DFT results

According to r2SCAN, TlPtIO6 in P312 has a mean atomic volume of 16.3 A^3/atom.
According to r2SCAN, SrVHTeO6 in P2_1/c has an unsigned quadrupole coupling constant (QCC) of V of 3.88 MHz, a highest NQR transition frequency for V of 0.789 MHz, an electric field gradient Vzz at H of 2.97 ×10²¹ V/m², an electric field gradient asymmetry η at the hydrogen nucleus of 0.15, an unsigned quadrupole coupling constant (QCC) of H of 0.205 MHz and a highest NQR transition frequency for H of 0.162 MHz.
According to r2SCAN, Hf2MnAu in P4/mmm has an electric field gradient asymmetry η at the hafnium nucleus of 0.00, an electric field gradient Vzz at Mn of 1.17 ×10²¹ V/m² and an electric field gradient asymmetry η at the manganese nucleus of 0.00.
According to r2SCAN+rVV10, BAs(110) (F-43m) covered by NiTe2(0001) (P-3m1) has a minimum distance across the interface d_min of 2.36 Å and an interfacial dipole of -0.33 eV.
According to r2SCAN, Sr3ScTi2O9 in P-3m1 has a Sr 4d partial density of states at the Fermi level per eV per Sr atom of 0.028, a Sc 3d partial density of states at the Fermi level per eV per Sc atom of 0.004, a Ti 3d partial density of states at the Fermi level per eV per Ti atom of 0.004 and an O 2p partial density of states at the Fermi level per eV per O atom of 0.46.
According to r2SCAN, HoIrSn in P-62m has a superconducting gap Δ neglecting 4f magnetic moments of 0.46 meV, a spread in the superconducting gap Δ (no 4f moments) of 71 %, a λL (no 4f moments) of 74 nm, a ξ (no 4f moments) of 97 nm, an electronic heat capacity coefficient renormalised by electron-phonon coupling of 8.9 mJ/(K² mol of formula units) and a total density of states at EF (spin up + spin down) of 0.73 per eV per atom.
At the r2SCAN+U level, Ni2Mn3Sb(PO4)6 in P1 shows a m*_DOS (electrons) of 2.1 m₀, an effective density of states in the conduction band at 300 K of 7.7e+19 cm⁻³, a CB1–CB2 separation within the CBM spin channel of 0.47 eV, an energy separation to the opposite-spin conduction band minimum of 0.03 eV, a valence-band hole effective mass of 3.2 m₀ and a mdh* of 2.1 m₀.
According to r2SCAN+rVV10 shifted to the HSE06 gap, Ca3PdSb2 in Pnma has a refractive index extrapolated to infinite wavelength of 3.50, an electronic contribution to the dielectric constant of 12.3, a refractive index at 589 nm of 3.75, a zero-frequency electronic birefringence Δn(0) of 0.104, a birefringence Δn at 589 nm of 0.499 and a direct absorption onset at α = 1 μm⁻¹ of 0.85 eV.
At the r2SCAN level, Li2AuGa(210) in F-43m shows a surface formation energy of 0.97 J/m2.
According to r2SCAN with HSE06 band edges, a Cl atom occupying an O lattice site in cerussite (lead(II) carbonate) (4c site (0.1, 0.25, 0.59)) has a charge-state transition level (-/+) referenced to the VBM of 2.76 eV and a charge-state transition level (-/+) under the CBM of 1.87 eV.
According to optB88-vdW, Ti3MnCr4 in Im-3m (remark: doubtful: it includes the strain energy of another functional's geometry) has a mixing enthalpy with respect to Im-3m Ti3Cr5 and Im-3m Ti3Mn5 of 36.40 meV per atom.
According to r2SCAN, ordered In0.5Al0.5Sb(100) in P-4m2 has an E_vac − E_CBM (semilocal DFT) of 3.88 eV and a surface semi-local DFT ionization potential (IP) of 4.85 eV.